Ag₆AtCl₅ [C2/m, No. 12] / r²SCAN / per-atom electron population of the occupied Ag(4d) states: 9.9 / centre of gravity of the occupied Ag 4d states with respect to the top of the valence band: -2.57 eV / per-atom electron population of the occupied At(6p) states: 5.3 / centre of gravity of the occupied At 6p states with respect to the top of the valence band: -2.35 eV / per-atom electron population of the occupied Cl(3p) states: 5.6 / centre of gravity of the occupied Cl 3p states with respect to the top of the valence band: -3.51 eV
YTiGe₄ (yttrium titanium germanide) [Amm2, No. 38] / r²SCAN / per-atom electron population of the occupied Y(4d) states: 2.2 / occupied Y 4d band center relative to the Fermi level: -2.60 eV / per-atom electron population of the occupied Ti(3d) states: 3.0 / occupied Ti 3d band center relative to the Fermi level: -1.83 eV / per-atom electron population of the occupied Ge(4s) states: 1.4 / occupied Ge 4s band center relative to the Fermi level: -8.59 eV
LaY2Au2Zn2Si4 [Immm] / r²SCAN / per-atom electron population of the occupied Au(5d) states: 9.6 / occupied Au 5d band center relative to the Fermi level: -5.68 eV / per-atom electron population of the occupied Zn(3d) states: 9.9 / occupied Zn 3d band center relative to the Fermi level: -7.83 eV / per-atom electron population of the occupied Si(3p) states: 3.3 / occupied Si 3p band center relative to the Fermi level: -3.36 eV
Cl₅GePbTl [C2/c, No. 15] / r2SCAN+rVV10 / per-atom electron population of the occupied Ge(4s) states: 1.9 / centre of gravity of the occupied Ge 4s states with respect to the top of the valence band: -5.47 eV / per-atom electron population of the occupied Ge(4p) states: 1.6 / per-atom electron population of the occupied Cl(3p) states: 5.4 / centre of gravity of the occupied Cl 3p states with respect to the top of the valence band: -2.23 eV
Ra₂CePtO₆ (radium cerium platinum oxide) [Fm-3m, No. 225] / r²SCAN / per-atom electron population of the occupied O(2p) states: 4.9 / centre of gravity of the occupied O 2p states with respect to the top of the valence band: -2.62 eV
Co3Ni12Ga [P4/mmm] / r²SCAN / per-atom electron population of the occupied Co(3d) states: 7.7 / occupied Co 3d band center relative to the Fermi level: -3.02 eV / per-atom electron population of the occupied Ni(3d) states: 8.8 / occupied Ni 3d band center relative to the Fermi level: -2.41 eV / per-atom electron population of the occupied Ga(4s) states: 1.3 / occupied Ga 4s band center relative to the Fermi level: -7.73 eV
LiTl₂AgSe₄ (lithium thallium silver selenide) [I-4, No. 82] / r2SCAN+rVV10 / per-atom electron population of the occupied Tl(6s) states: 1.2 / centre of gravity of the occupied Tl 6s states with respect to the top of the valence band: -6.39 eV / per-atom electron population of the occupied Tl(6p) states: 1.5 / per-atom electron population of the occupied Ag(4d) states: 9.8 / centre of gravity of the occupied Ag 4d states with respect to the top of the valence band: -3.08 eV / per-atom electron population of the occupied Se(4p) states: 4.6
ClEu₅O₁₂P₃ [P6₃/m, No. 176] / r²SCAN / per-atom electron population of the occupied O(2p) states: 4.9 / centre of gravity of the occupied O 2p states with respect to the top of the valence band: -7.05 eV / per-atom electron population of the occupied Cl(3p) states: 5.4 / centre of gravity of the occupied Cl 3p states with respect to the top of the valence band: -6.62 eV
BaTbMn2O6 [Cmmm] / r2SCAN+U / per-atom electron population of the occupied Ba(5p) states: 5.9 / occupied Ba 5p band center relative to the Fermi level: -11.27 eV / per-atom electron population of the occupied Tb(5d) states: 1.1 / occupied Tb 5d band center relative to the Fermi level: -3.91 eV / per-atom electron population of the occupied Mn(3d) states: 4.9 / occupied Mn 3d band center relative to the Fermi level: -4.47 eV
Ta-Pd-In compound TaPd₆In [P4/mmm, No. 123] / r²SCAN / per-atom electron population of the occupied In(5p) states: 1.9 / occupied In 5p band center relative to the Fermi level: -4.04 eV
CsCdInI₄ (cesium cadmium indium iodide) [P2₁/m, No. 11] / r2SCAN+rVV10 / per-atom electron population of the occupied In(5p) states: 1.0 / per-atom electron population of the occupied I(5p) states: 5.5 / centre of gravity of the occupied I 5p states with respect to the top of the valence band: -1.76 eV
ordered Mg₁.₅Zn₀.₅Rh [Cmmm, No. 65] / r²SCAN / per-atom electron population of the occupied Rh(4d) states: 8.9 / occupied Rh 4d band center relative to the Fermi level: -2.21 eV / per-atom electron population of the occupied Zn(3d) states: 10 / occupied Zn 3d band center relative to the Fermi level: -7.72 eV
Sr5Mo2N7 [P-1] / r²SCAN / per-atom electron population of the occupied Mo(4d) states: 4.0 / centre of gravity of the occupied Mo 4d states with respect to the top of the valence band: -4.17 eV / per-atom electron population of the occupied N(2p) states: 4.4 / centre of gravity of the occupied N 2p states with respect to the top of the valence band: -2.87 eV
cadmium chromate [Cmcm, No. 63] / r²SCAN / per-atom electron population of the occupied Cd(4d) states: 9.9 / centre of gravity of the occupied Cd 4d states with respect to the top of the valence band: -6.21 eV / per-atom electron population of the occupied Cr(3d) states: 3.9 / centre of gravity of the occupied Cr 3d states with respect to the top of the valence band: -3.80 eV / per-atom electron population of the occupied O(2p) states: 4.8 / centre of gravity of the occupied O 2p states with respect to the top of the valence band: -2.37 eV
As₂FeK₂O₈ [P-3, No. 147] / r2SCAN+U / per-atom electron population of the occupied As(4p) states: 1.2 / centre of gravity of the occupied As 4p states with respect to the top of the valence band: -4.38 eV / per-atom electron population of the occupied O(2p) states: 5.0 / centre of gravity of the occupied O 2p states with respect to the top of the valence band: -2.19 eV
CaMn₂C₂ (calcium manganese carbide) [I4/mmm, No. 139] / r²SCAN / per-atom electron population of the occupied Mn(3d) states: 5.8 / occupied Mn 3d band center relative to the Fermi level: -3.06 eV / per-atom electron population of the occupied C(2p) states: 3.6 / occupied C 2p band center relative to the Fermi level: -4.21 eV
Sc-Co-Ni-Cu compound Sc₄CoNi₂Cu [R-3m, No. 166] / r²SCAN / per-atom electron population of the occupied Sc(3d) states: 2.0 / occupied Sc 3d band center relative to the Fermi level: -2.02 eV / per-atom electron population of the occupied Co(3d) states: 7.9 / occupied Co 3d band center relative to the Fermi level: -2.02 eV / per-atom electron population of the occupied Ni(3d) states: 8.8 / occupied Ni 3d band center relative to the Fermi level: -2.19 eV
Zr-Ni-Zn compound Zr₂Ni₂Zn₃ [C2/m, No. 12] / r²SCAN / per-atom electron population of the occupied Zr(4d) states: 3.5 / occupied Zr 4d band center relative to the Fermi level: -2.17 eV / per-atom electron population of the occupied Ni(3d) states: 8.9 / occupied Ni 3d band center relative to the Fermi level: -2.23 eV / per-atom electron population of the occupied Zn(3d) states: 9.9 / occupied Zn 3d band center relative to the Fermi level: -7.43 eV
C₁₅H₁₄BrNO [P1, No. 1] / r2SCAN+rVV10 / per-atom electron population of the occupied N(2p) states: 3.5 / centre of gravity of the occupied N 2p states with respect to the top of the valence band: -3.73 eV / per-atom electron population of the occupied Br(4p) states: 5.0 / centre of gravity of the occupied Br 4p states with respect to the top of the valence band: -2.89 eV
La-Ni-Ir compound La₄NiIr₃ [Pmm2, No. 25] / r²SCAN / per-atom electron population of the occupied Ir(5d) states: 8.1 / occupied Ir 5d band center relative to the Fermi level: -2.31 eV
Ti5TaCo6 [Immm] / r²SCAN / per-atom electron population of the occupied Ti(3d) states: 2.9 / occupied Ti 3d band center relative to the Fermi level: -2.32 eV / per-atom electron population of the occupied Ta(5d) states: 4.2 / occupied Ta 5d band center relative to the Fermi level: -2.83 eV / per-atom electron population of the occupied Co(3d) states: 7.8 / occupied Co 3d band center relative to the Fermi level: -2.69 eV
Ba₂Zn₃In₄Ge (barium zinc indium germanide) [P-4m2, No. 115] / r²SCAN / per-atom electron population of the occupied Ba(5p) states: 6.0 / occupied Ba 5p band center relative to the Fermi level: -13.76 eV / per-atom electron population of the occupied Zn(3d) states: 10 / occupied Zn 3d band center relative to the Fermi level: -7.40 eV / per-atom electron population of the occupied In(5s) states: 1.4 / occupied In 5s band center relative to the Fermi level: -5.40 eV
NbAs [I41md] / r²SCAN / per-atom electron population of the occupied Nb(4d) states: 4.3 / occupied Nb 4d band center relative to the Fermi level: -2.65 eV / per-atom electron population of the occupied As(4s) states: 1.5 / occupied As 4s band center relative to the Fermi level: -11.70 eV / per-atom electron population of the occupied As(4p) states: 3.5 / occupied As 4p band center relative to the Fermi level: -3.86 eV
Cs₂NaNiF₆ (cesium sodium nickel fluoride) [C2/m, No. 12] / r2SCAN+U / per-atom electron population of the occupied Cs(5p) states: 5.9 / centre of gravity of the occupied Cs 5p states with respect to the top of the valence band: -5.44 eV / per-atom electron population of the occupied Ni(3d) states: 7.9 / centre of gravity of the occupied Ni 3d states with respect to the top of the valence band: -3.26 eV / per-atom electron population of the occupied F(2p) states: 5.7 / centre of gravity of the occupied F 2p states with respect to the top of the valence band: -2.39 eV
Sm-Ga compound SmGa₆ [P4/nbm, No. 125] / r²SCAN / per-atom electron population of the occupied Sm(5d) states: 2.3 / occupied Sm 5d band center relative to the Fermi level: -2.56 eV / per-atom electron population of the occupied Ga(4s) states: 1.0 / occupied Ga 4s band center relative to the Fermi level: -6.64 eV / per-atom electron population of the occupied Ga(4p) states: 2.0 / occupied Ga 4p band center relative to the Fermi level: -3.83 eV
CsBi₂S₄ (cesium bismuth sulfide) [P-1, No. 2] / r2SCAN+rVV10 / per-atom electron population of the occupied Cs(5p) states: 6.0 / centre of gravity of the occupied Cs 5p states with respect to the top of the valence band: -7.90 eV / per-atom electron population of the occupied Bi(6s) states: 1.9 / centre of gravity of the occupied Bi 6s states with respect to the top of the valence band: -10.11 eV / per-atom electron population of the occupied Bi(6p) states: 2.2 / per-atom electron population of the occupied S(3p) states: 4.7
elpasolite Br₆Cs₂GdLi / r2SCAN+rVV10 / per-atom electron population of the occupied Cs(5p) states: 6.0 / centre of gravity of the occupied Cs 5p states with respect to the top of the valence band: -6.52 eV / per-atom electron population of the occupied Gd(5d) states: 1.8 / per-atom electron population of the occupied Gd(4f) states: 7.1 / centre of gravity of the occupied Gd 4f states with respect to the top of the valence band: -3.64 eV / per-atom electron population of the occupied Br(4p) states: 5.6
Y₂Sc₃Pd₄Si₆ (yttrium scandium palladium silicide) [Immm, No. 71] / r²SCAN / per-atom electron population of the occupied Si(3p) states: 3.1 / occupied Si 3p band center relative to the Fermi level: -3.23 eV
Ti-Au-Ga compound Ti₆AuGa [Pm-3, No. 200] / r²SCAN / per-atom electron population of the occupied Ga(4p) states: 2.8 / occupied Ga 4p band center relative to the Fermi level: -2.45 eV
PbIn2Te2Se2 [Cccm] / r2SCAN+rVV10 / per-atom electron population of the occupied Pb(6s) states: 2.0 / centre of gravity of the occupied Pb 6s states with respect to the top of the valence band: -7.32 eV / per-atom electron population of the occupied Pb(6p) states: 1.6 / per-atom electron population of the occupied In(5s) states: 1.1 / centre of gravity of the occupied In 5s states with respect to the top of the valence band: -5.46 eV / per-atom electron population of the occupied In(5p) states: 1.6
Pb2In3PaSe6 [C2/m] / r2SCAN+rVV10 / per-atom electron population of the occupied Pa(6d) states: 2.8 / per-atom electron population of the occupied Pa(5f) states: 1.6 / centre of gravity of the occupied Pa 5f states with respect to the top of the valence band: -1.41 eV / per-atom electron population of the occupied Se(4p) states: 4.4 / centre of gravity of the occupied Se 4p states with respect to the top of the valence band: -2.61 eV
BaCu2Sn2 [I4/mmm] / r²SCAN / per-atom electron population of the occupied Ba(5p) states: 6.0 / occupied Ba 5p band center relative to the Fermi level: -13.44 eV / per-atom electron population of the occupied Cu(3d) states: 9.8 / occupied Cu 3d band center relative to the Fermi level: -3.01 eV / per-atom electron population of the occupied Sn(5s) states: 1.6 / occupied Sn 5s band center relative to the Fermi level: -7.32 eV